Q: What does r2SCAN+rVV10 give for PtZn2Ga (space group P6_3/mmc)?
A: The cell volume (8 atoms) is 123.5 Å³.

Q: What does PET-MAD-S 1.6 (machine-learned potential) give for Ga3Al3B2Sb8 (space group R3m)?
A: The cell volume (hexagonal axes) is 1264 Å³ and the number of formula units Z is 3.

Q: What does MACE-MPA-0 (machine-learned potential) give for Ca4Bi4O8ICl3 (space group Cm)?
A: The cell volume (40 atoms) is 840.9 Å³ and the volume per atom is 21.02 Å³.

Q: What does r2SCAN+rVV10 give for MnFe2Co3 (space group P4/mmm)?
A: The cell volume (6 atoms) is 68.41 Å³.

Q: What does r2SCAN+rVV10 give for Al5Se8 (space group R-3m)?
A: The cell volume (hexagonal axes) is 815.1 Å³, the number of formula units Z is 3 and the volume per atom is 20.90 Å³.

Task: estimate the r2SCAN+rVV10 result for ScAs3Se6 (space group P-1).
Answer: cell volume 490.0 Å³ and number of formula units Z 2

Q: What does r2SCAN+U give for Ti3O5 (space group C2/m)?
A: The cell volume (32 atoms) is 359.7 Å³.

Q: What does HSE give for Au2Al2SSe3 (space group C2)?
A: The cell volume is 380.8 Å³ and the number of formula units Z is 2.

Task: estimate the r2SCAN+SOC result for TiTaAl4 (space group Amm2).
Answer: cell volume (12 atoms) 189.4 Å³

Task: estimate the GGA-PBEsol result for Eu4MgIn3 (space group R-3m).
Answer: cell volume (hexagonal axes, Z = 3) 697.6 Å³

Task: estimate the HSE06+D3(BJ) result for C21H12OS2 (space group P2/c).
Answer: cell volume 752.7 Å³ and number of atoms in the cell 72

Q: What does GGA-PBEsol give for Ca4Mg4Si3Ge (space group I4mm)?
A: The cell volume (24 atoms) is 550.0 Å³.

Q: What does r2SCAN+U+rVV10 give for RbSn2VF8 (space group P-1)?
A: The cell volume (Z = 1) is 194.3 Å³ and the volume per atom is 16.19 Å³.

Task: estimate the PET-OMat-S (machine-learned potential) result for ordered Ba0.5Ca0.5Si2 (space group P-3m1).
Answer: cell volume (6 atoms) 140.9 Å³ and volume per atom 23.49 Å³

Task: estimate the r²SCAN result for Ag7Au11In2 (space group Pmm2).
Answer: cell volume 355.2 Å³ and number of formula units Z 1

Task: estimate the r²SCAN result for Ti3Ir4Al (space group Pmma).
Answer: cell volume 233.9 Å³, number of atoms in the cell 16 and volume per atom 14.62 Å³